Computed values

With RPBE, we obtain for MgZn2O3 (P3m1) a unit cell volume (12 atoms) of 152.8 Å³.

Calculations on Co6SiGe3 (Cm) with DFT-r2SCAN yield a unit cell volume of 243.6 Å³ and a number of atoms in the cell of 20.